DFT results

Formula	Space group	Method	Remark	Bulk modulus divided by modulus of rigidity	Compressional wave velocity [km/s]	Transverse sound velocity [km/s]	Average acoustic velocity [km/s]	Debye temp. [K]	Theoretical minimum κ$_L$ [W/(m·K)]
ordered Ta$_{1.5}$Nb$_{1.5}$Rh	Pmm2	r²SCAN	metallic, and in good metals electrons carry most of the heat	2.13	5.41	2.91	3.25	376	0.94